Computed values

a-Fe₀.₆₅Sc₀.₁₁P₀.₁₈C₀.₀₆ | r2SCAN (remark: a learned potential made the glass; this method failed its lab check) | κph at room temperature 0.74 W/m·K
WMo2Te4Se2 (space group P-6m2) | r2SCAN+rVV10 | EFG tensor eigenvalue Vzz for Se -10.6 ×10²¹ V/m² | η of the EFG at Se 0.00
AgCeAsO (space group P4/nmm) | r2SCAN | plasma frequency ωp 0.61 eV | square root of the mean-square Fermi velocity 1.33 ×10⁵ m/s | resistivity–mean free path product (ρλ) 265 ×10⁻¹⁶ Ω m² | minimum plasma frequency 0.47 eV | maximum plasma energy ħω_p 0.67 eV | ρ0λ along the best axis 236 ×10⁻¹⁶ Ω m²
bilayer GaS | r2SCAN+rVV10 | perpendicular interlayer spring constant per unit area (k⊥) 47.2 GPa/nm | interlayer shear stiffness 12.9 GPa/nm | interlayer gap measured between outermost atom centers 3.215 Å
B3 AlP | rev-vdW-DF2 (remark: without LO-TO splitting) | maximum zone-center phonon frequency (no LO-TO splitting) 431 cm^-1; vs lab value: zone-centre TO phonon 54.6 meV (300 K)
hafnium manganese germanide Hf₂Mn₃Ge₄ (space group Fmmm) | r2SCAN | magnitude of the Hf spin magnetic moment with spin-orbit coupling 0.24 μB | total ms (with SOC) 5.94 μB per formula unit
magnesium silver tin sulfide MgAg₂SnS₄ (space group I-4) | PBEsol (remark: doubtful) | mean high-frequency relative permittivity 7.494 | directionally averaged long-wavelength refractive index 2.737
TiRuSi (space group Pnma) | r2SCAN | first moment of the normalized titanium partial phonon density of states 201 cm^-1 | first moment of the normalized ruthenium partial phonon density of states 190 cm^-1 | first moment of the normalized silicon partial phonon density of states 350 cm^-1
ordered Ta₀.₂₅Nb₀.₇₅Mo₂ (space group Immm) | r2SCAN | avg. Bader charge (Ta) 0.52 e | avg. Bader charge (Nb) 0.63 e | avg. Bader charge (Mo) -0.30 e
scandium copper arsenide ScCu₄As₂ (space group P4₂/mnm) | optPBE-vdW | formation energy from the elements -0.31 eV per atom
barium iron fluoride BaFeF₄ (space group Cmc2₁) | r2SCAN+U | phonon cut-off frequency ν_max 517 cm^-1 | maximum ωLO(Γ) 517 cm^-1 | ⟨ωph⟩ 215 cm^-1 | ΘD from the first moment of the phonon DOS 413 K | widest gap in the phonon density of states 9 cm^-1 | ZPE 40.1 meV/atom
EuAg3P2S8 (space group C2/c) | r2SCAN | avg. Bader charge (Ag) 0.49 e | avg. Bader charge (Eu) 1.74 e | avg. Bader charge (P) 1.56 e | avg. Bader charge (S) -0.79 e
Zr₃Fe₂In₃ intermetallic (space group P-62m) | r2SCAN + spin-orbit coupling | local orbital moment on Fe for spin quantisation along the c axis 0.046 μB | orbital magnetic moment of iron with spins along the a axis 0.066 μB
potassium vanadium bromide KV₂Br₆ (space group C2/m) | r2SCAN+U+rVV10 | V magnetic moment 2.26 μB
Hf4ZrSe10 (space group C2/m), sheet, 2 layers | PET-OMAD-S+D3(BJ) (machine-learned potential) | cleavage energy 0.76 J m⁻²
hafnium zirconium selenide HfZr₂Se₆ (space group P-3m1), temp. 300 K | r2SCAN+rVV10 | ω at 50% κph accumulation (100 nm grains) 66 cm^-1 | ω at 90% κph accumulation (100 nm grains) 135 cm^-1